First-principles data

double half-Heusler Ti2Ni2InSb, at 600 K | r²SCAN | a-axis lattice thermal conductivity of a single 100 nm grain 4.6 W/m·K | b-axis lattice thermal conductivity of a single 100 nm grain 4.6 W/m·K | c-axis lattice thermal conductivity of a single 100 nm grain 4.2 W/m·K
Ba2MnNbS6 (space group Fm-3m, cubic) | r²SCAN | cell volume per atom 23 Å3/atom
CuBeSCl (space group R3m, rhombohedral) | r²SCAN | cell volume per atom 16 Å3/atom
ZnAl5S8 (space group F-43m, cubic), Cl substituting for S (ClS) (next to 3 Al and 1 Zn), 1 in 32 | r²SCAN | substitutional energy 0.8 eV
TiTa2Te4 (space group C2/m, monoclinic) | r²SCAN | elastic modulus c46 3.2 GPa
K2TiSeS2 (space group Cmcm, orthorhombic) | r2SCAN+rVV10 | potassium electric field gradient (V_zz) 1.51 ×10²¹ V/m² | asymmetry parameter η of the K EFG tensor 0.96 | absolute value of the nuclear quadrupole coupling constant of potassium 2.20 MHz | highest K NQR frequency 1.26 MHz | titanium electric field gradient (V_zz) 2.17 ×10²¹ V/m² | asymmetry parameter η of the Ti EFG tensor 0.72
alpha-tungsten carbide, CB electrons | r2SCAN with spin–orbit coupling (remark: The undoped crystal's own electrons and holes change the coefficient by 10 μV/K or more up to 10²¹ per cm³ at 300 K, up to 10²¹ at 600 K and up to 10²¹ at 900 K, and the second set's often at heavier doping and lower temperature too. Those values, of which some even have their sign reversed, hang on the overlap, and on giving electrons and holes the same relaxation time. r2SCAN can close a real gap. HSE06 gives these bands no gap) | S (900 K, doping 1e+18 cm⁻³) 30 uV/K | S (900 K, doping 1e+19 cm⁻³) 30 uV/K | S (900 K, doping 1e+20 cm⁻³) 29 uV/K | S (900 K, doping 1e+21 cm⁻³) 20 uV/K
ZnAl2Se4 (space group I-42m), +1% biaxial strain in the (110) plane | HSE06 (remark: without LO-TO splitting) | highest Γ-point phonon frequency 409 cm⁻¹
Sc4AgZn3 (space group P4/mmm, tetragonal) | r²SCAN | shear modulus μ 45.0 GPa | tensile modulus 114 GPa | Poisson's ratio 0.27 | ρ_calc 5.33 g/cm3 | B 83.8 GPa | universal elastic anisotropy index 1.3
HgC4N2H4Cl2 (space group Imma) | r2SCAN+rVV10 (remark: elastically unstable) | elastic modulus c11 56.6 GPa | elastic modulus c12 10.3 GPa | elastic modulus c13 12.1 GPa | elastic modulus c22 25.5 GPa | elastic modulus c23 8.9 GPa | elastic modulus c33 33.4 GPa
Ti3GaB4 (space group Pmmm, orthorhombic) | r²SCAN | gallium electric field gradient (V_zz) 2.05 ×10²¹ V/m² | asymmetry parameter η of the Ga EFG tensor 0.00 | absolute value of the nuclear quadrupole coupling constant of gallium 8.48 MHz | highest Ga NQR frequency 4.24 MHz
xenon (space group Im-3m, cubic) | rev-vdW-DF2 | total energy relative to the hexagonal close-packed (A3) phase 7.77 meV/atom